Simulation summary

At the MACE-MPA-0+D3(BJ) (machine-learned potential) level, orthorhombic yttrium scandate [Pmn2_1, orthorhombic] shows a volume of the unit cell of 234.2 Å³ and a number of atoms in the cell of 20. At the r2SCAN level, triclinic bismuth niobate shows a conventional cell volume (Z = 4) of 329.1 Å³. According to r2SCAN, SrAg2GeO4 [I222] has a cell volume of 235.4 Å³ and a number of formula units Z of 2. According to r2SCAN, LaRu3B2 [P6/mmm] has a unit cell volume of 81.42 Å³ and a number of atoms in the cell of 6. At the PET-MAD-S 1.6 (machine-learned potential) level, orthorhombic SrMgAgSn2 [F222, orthorhombic] shows a unit cell volume of 532.1 Å³, a number of formula units Z of 4 and a volume per atom of 26.61 Å³. At the rMS-RPBEl level, rhombohedral RuAg4 [R-3m, rhombohedral] shows a unit cell volume (hexagonal axes, Z = 3) of 245.7 Å³. At the PBE level, L12 Fe3Ga [Pm-3m, cubic] shows a conventional cell volume of 49.15 Å³ and a number of formula units Z of 1. At the r2SCAN level, orthorhombic YAl3S6 [Ibam, orthorhombic] shows a cell volume of 985.6 Å³, a number of atoms in the cell of 40 and a volume per atom of 24.64 Å³. According to r²SCAN+rVV10, monoclinic Cs4Hf3Se14 [C2/c, monoclinic] has a volume of the conventional unit cell of 2662 Å³ and a number of formula units Z of 4. According to PBEsol, WMoO6 [P4mm] has a unit cell volume of 111.3 Å³, a number of atoms in the cell of 8 and a volume per atom of 13.91 Å³. At the r2SCAN level, hexagonal PbTa3S6 [P6_3/mcm, hexagonal] shows a volume of the unit cell of 436.2 Å³ and a number of formula units Z of 2. According to r2SCAN, cubic Sr2NiO4 [Fd-3m, cubic] has a volume of the conventional unit cell (Z = 8) of 853.4 Å³.